DFT results

monoclinic GeIBr [C2/m, monoclinic] / r2SCAN+rVV10 / cell volume V (Z = 4): 395.1 Å³
rhombohedral Y$_{3}$ZrO$_{6}$ [R$\bar{3}$, rhombohedral] / r²SCAN / cell volume V (hexagonal axes, 60 atoms): 868.8 Å³
CrRu2Os2 [P63/mmc] / r²SCAN / cell volume V: 137.1 Å³ / number of formula units Z: 2
kyanite (Al$_{2}$SiO$_{5}$) / r²SCAN / cell volume V (Z = 4): 293.4 Å³
Ta3Fe2NiC [Fd-3m] / GGA-PBE / cell volume V (112 atoms): 1455 Å³
tetragonal NiAgCu$_{2}$ [I$\bar{4}$m2, tetragonal] / PET-OMat-S (machine-learned potential) / cell volume V (Z = 2): 103.6 Å³
VFe2Pd6 [Fmmm] / PET-OMat-S (machine-learned potential) / cell volume V (36 atoms): 519.1 Å³ / volume per atom: 14.42 Å³
monoclinic Na$_{2}$In$_{3}$Cl$_{5}$ [C2/m, monoclinic] / GGA-PBEsol / cell volume V (Z = 2): 533.6 Å³